B1 TlCl by DFT (PBEsol) → unit-cell volume (8 atoms) 252.1 Å³
Tb3Se4 [I-43d] by r2SCAN meta-GGA → unit cell volume 656.6 Å³, number of formula units Z 4
Ca2GeO4 [Cmce] by r2SCAN meta-GGA → unit cell volume 325.9 Å³, number of atoms in the cell 28
orthorhombic GaAl3P2As2 [Pmm2, orthorhombic] by DFT (PBEsol) → conventional cell volume 172.7 Å³, number of formula units Z 1
BaNd2O4 [Pnma] by r2SCAN meta-GGA → volume of the conventional unit cell 481.3 Å³, number of atoms in the cell 28, volume per atom 17.19 Å³
B20 FeSi by MACE-MPA-0 (machine-learned potential) → conventional cell volume (8 atoms) 85.95 Å³
B2 TiAu [Pm-3m, cubic] by DFT-LDA (remark: doubtful) → unit cell volume (2 atoms) 32.60 Å³
triclinic Zn15NiW8O32 [P1, triclinic] by r2SCAN+U → cell volume V 745.4 Å³, number of atoms in the cell 56